* Zn<sub>2</sub>Pd<sub>2</sub>Ca<sub>3</sub>P<sub>4</sub> in P-3m1: r2SCAN Wulff-shape surface energy Σγ_hkl A<sub>hkl</sub>/ΣA_hkl 0.76 J m-2, largest {hkl} Wulff area fraction 35 %, equilibrium crystal shape (ECS) flatness 1.364, degree of elongation of the equilibrium particle shape 1, degree of sphericity of the equilibrium crystal habit 0.89, nanoparticle formation energy (size 5 nm) -0.867 eV per atom
* SnTi<sub>2</sub>O<sub>6</sub> in P4<sub>2</sub>/mnm: r2SCAN Wulff-shape surface energy Σγ_hkl A<sub>hkl</sub>/ΣA_hkl 0.95 J m-2, largest {hkl} Wulff area fraction 66 %, equilibrium crystal shape (ECS) flatness 1, degree of elongation of the equilibrium particle shape 1.74, degree of sphericity of the equilibrium crystal habit 0.85, nanoparticle formation energy (size 5 nm) -2.710 eV per atom
* Mg2RhZn3 in R-3m: r2SCAN+rVV10 Wulff-shape surface energy Σγ_hkl A<sub>hkl</sub>/ΣA_hkl 1.531 J m-2, largest {hkl} Wulff area fraction 29 %, equilibrium crystal shape (ECS) flatness 1, degree of elongation of the equilibrium particle shape 1.15, degree of sphericity of the equilibrium crystal habit 0.97, nanoparticle formation energy (size 5 nm) -0.200 eV per atom
* Ta<sub>2</sub>Si in I4/mcm: r2SCAN+rVV10 Wulff-shape surface energy Σγ_hkl A<sub>hkl</sub>/ΣA_hkl 3.05 J m-2, equilibrium crystal shape (ECS) flatness 1.09, degree of elongation of the equilibrium particle shape 1, degree of sphericity of the equilibrium crystal habit 0.97, nanoparticle formation energy (size 5 nm) -0.248 eV per atom